Computed values

- Bi1 Ca2 O1 Sb1 Sr2 (space group #107): BLYP unit cell volume 417.6 Å³, number of formula units Z 2
- Au1 Hf1 Mn1 Ti1 (space group #99): AM05 unit-cell volume 63.26 Å³, number of atoms in the cell 4
- Ni1 Sn6 Y2 (space group #65): r2SCAN volume of the unit cell 436.0 Å³, number of atoms in the cell 18
- ordered KTa0.5Nb0.5O3 (space group #123): PBE conventional cell volume 130.6 Å³, number of atoms in the cell 10
- Co1 Ge2 H6 Mg6 (space group #139): r2SCAN cell volume V 383.4 Å³, number of atoms in the cell 30, volume per atom 12.78 Å³
- hexagonal Ni2In (space group P63/mmc): PBEsol unit cell volume 80.50 Å³, number of atoms in the cell 6
- dititanium carbide (Ti2C) (space group #164): LDA cell volume V (3 atoms) 37.77 Å³
- Be2 Re3 Si4 (space group #70): r2SCAN unit cell volume 872.6 Å³, number of atoms in the cell 72
- CaBe2Ge2-type ThCo2P2: r2SCAN unit cell volume 146.7 Å³, number of atoms in the cell 10, volume per atom 14.67 Å³
- Dy1 Ga1 Zn1 (space group #62): r2SCAN cell volume (Z = 4) 235.9 Å³, volume per atom 19.66 Å³
- cubic GeTe (space group Fm-3m): PBE conventional cell volume 217.2 Å³, number of atoms in the cell 8
- In1 Mn3 Pt12 (space group #229): r2SCAN unit-cell volume 488.6 Å³, number of formula units Z 2, volume per atom 15.27 Å³
- CaIrInSn (space group Cmc21): r2SCAN unit cell volume 356.8 Å³, number of atoms in the cell 16
- caesium tin iodide (CsSnI3) (space group #62): HSE06 (remark: it relaxed far from the starting structure) cell volume 960.4 Å³, number of formula units Z 4
- Bi4 S5 Se1 (space group #12): PET-OMat-S+D3(BJ) (machine-learned potential) unit-cell volume 549.4 Å³, number of formula units Z 2
- Au5 Cu4 Ge1 (space group #123): r2SCAN volume of the unit cell (10 atoms) 152.4 Å³